We ran HSE on O vacancy in fergusonite LuNbO4 in C2/c (site 8f at 0.25 0.03 0.79) and found that its transition level above valence band (+2/+1) is 3.38 eV, its transition level below conduction band (+2/+1) is 1.84 eV, its transition level above valence band (+1/0) is 3.90 eV, its transition level below conduction band (+1/0) is 1.32 eV, its transition level above valence band (0/-1) is 4.73 eV and its transition level below conduction band (0/-1) is 0.50 eV.
We ran r²SCAN on tetragonal Ba2EuO3Br in P4/nmm and found that its net magnetic moment is 0.86 μB/atom.
When a film of Sr(10-10) on RbBr(100) is calculated with r2SCAN+rVV10 with HSE06 band edges (remark: this method failed a lab check: a barrier's change between two metals on one substrate), the electron barrier is 0.32 eV and the hole barrier is 5.04 eV.
When CsTlBr2 in R-3m is calculated with r2SCAN+rVV10, the formation energy is -1.46 eV/atom.
When Ta3Nb2Au2 in P-1 is calculated with r²SCAN, the interband ε2 (0.5 eV) is 105, the interband ε2 (0.75 eV) is 77, the interband ε2 (1 eV) is 60, the interband ε2 (1.25 eV) is 46, the interband ε2 (1.5 eV) is 36 and the interband ε2 (2 eV) is 26.
When hexagonal Zr3CuAu2Al3 in P-62m is calculated with r²SCAN, the field gradient Vzz (Zr) is -7.24 ×10²¹ V/m², the field gradient's asymmetry (Zr) is 0.89, the quadrupole coupling size (Zr) is 30.8 MHz, the highest NQR line (Zr) is 8.29 MHz, the field gradient Vzz (Cu) is -0.31 ×10²¹ V/m² and the field gradient's asymmetry (Cu) is 0.00.
We ran HSE on trigonal MgBe2P2 in P-3m1 and found that its volume is 14.2 Å³/atom.
When the (131) surface of HfTi5C6 in C2/m is calculated with r²SCAN, the work function is 4.50 eV.